[PBEsol] Ti4VIr3 in I4/mmm, (100)-oriented surface, 6.5 Å film: vacuum work function = 4.5 eV
[r²SCAN] SrCaMoTe4 in Pnma: maximum local magnetic moment = 1.42 Bohr magnetons, magnetisation μ_0M = 0.00 T, lowest energy among non-FM spin configurations, referenced to FM = -9 meV per magnetic atom